{"formula": "B2 Ni1 Y1", "sg": "Amm2, No. 38", "case": "ε_[100] = +2.25%, uniaxial", "xc": "DFT (r2SCAN)", "computed energy gap [eV]": 0.00}
{"formula": "RbNbBr3Cl3", "sg": "R3m", "xc": "hybrid DFT (HSE06)", "computed energy gap [eV]": 2.42}
{"formula": "RbCuZnS2", "sg": "Cmme", "xc": "DD-r2SCANH", "computed energy gap [eV]": 3.80}
{"formula": "N1 Sc3 Zn1", "sg": "Cmcm, No. 63", "xc": "hybrid DFT (HSE06)", "computed energy gap [eV]": 0.00}
{"formula": "rutile titanium dioxide", "sg": "P42/mnm, No. 136", "xc": "GW (G0W0 from r2SCAN)", "computed energy gap [eV]": 3.38, "lab value": "band gap 3.0 eV (rutile, direct)"}
{"formula": "Al2 O7 Si2", "sg": "C2/c, No. 15", "xc": "hybrid DFT (HSE06)", "computed energy gap [eV]": 7.19}
{"formula": "alpha-lithium oxide", "xc": "GW (G0W0 from r2SCAN)", "computed energy gap [eV]": 8.20, "lab value": "band gap 8.0 eV (single crystal)"}
{"formula": "CuGaSi2O6", "sg": "R3", "case": "-2% biaxial strain in the (0001) plane", "xc": "hybrid DFT (HSE06)", "computed energy gap [eV]": 2.56}
{"formula": "Al2 K2 S1 Se3", "sg": "Pm, No. 6", "case": "keeping the Rb2Al2Se3S lattice", "xc": "hybrid DFT (HSE06)", "computed energy gap [eV]": 3.61}
{"formula": "Ag2 Si1 Te4 Zn1", "sg": "Pc, No. 7", "xc": "hybrid DFT (HSE06)", "computed energy gap [eV]": 1.64}
{"formula": "Co2 Sc2 Si1", "sg": "Immm, No. 71", "xc": "hybrid DFT (HSE06)", "computed energy gap [eV]": 0.00}
{"formula": "Br6 In1 Sn1 V1", "sg": "P312, No. 149", "xc": "hybrid DFT (HSE06)", "computed energy gap [eV]": 0.43}
{"formula": "CoPd12Cu6", "sg": "R-3", "xc": "DFT (r2SCAN)", "computed energy gap [eV]": 0.00}
{"formula": "Br6 Sc1 Sn1 Tl1", "sg": "P312, No. 149", "case": "uniaxial [1-100] strain of +1.5%, laterally clamped", "xc": "r2SCAN+rVV10", "computed energy gap [eV]": 2.70}
{"formula": "ordered Mg0.5Zn1.5La", "sg": "P4/mmm, No. 123", "case": "sheared by +3% between the [110] and [001] axes", "xc": "DFT (r2SCAN)", "computed energy gap [eV]": 0.00}
{"formula": "Ge2 Mo3 Si1 V3", "sg": "P-62m, No. 189", "case": "keeping the Ti3Mo3Ge2Si lattice", "xc": "hybrid DFT (HSE06)", "computed energy gap [eV]": 0.00}